Calculated properties

formula & space group & functional & unit cell volume [Å³] & number of atoms in the cell \\
\hline
Cu$_2$Mg$_3$NiY$_6$ & Cmmm, no. 65 & HSE06 & 585.6 & 24 \\
cubic inverse perovskite OSiSr$_3$ & - & vdW-DF-C09 & 124.3 & 5 \\